Calculated properties

We ran r2SCAN on ScMg2 (I41/amd) and found that its energy above hull is 20 meV/atom, its cohesive energy is 2.50 eV/atom, its states at Fermi level is 0.77 per eV per atom, its unenhanced Sommerfeld coefficient is 5.46 mJ/(mol K²) and its density is 2.23 g/cm³.
We ran PBEsol on rhombohedral PbMgSeTe (R3m) and found that its entropy at 298.15 K is 178.60 J/(mol K).
When CoMnTe (F-43m) is calculated with r2SCAN, the energy above hull is 257 meV/atom, the cohesive energy is 3.56 eV/atom, the states at Fermi level is 0.41 per eV per atom, the unenhanced Sommerfeld coefficient is 2.94 mJ/(mol K²), the density is 8.03 g/cm³ and the formation energy with spin-orbit coupling is -0.138 eV/atom.
We ran PBEsol+DMFT on trigonal Ni3In2 (P-3m1) and found that its electronic heat capacity coefficient γ is 13.885 mJ/(mol K²).